[r2SCAN meta-GGA] Na24BeTe7F12 (P3m1, No. 156): degree of cancellation of the positive thermal expansivity contribution by negative-γ phonon modes at T = 300 K (r2SCAN meta-GGA) = 3 %, tensile modulus × squared mean CLTE (300 K, r2SCAN) = 55.2 J/(m³ K²)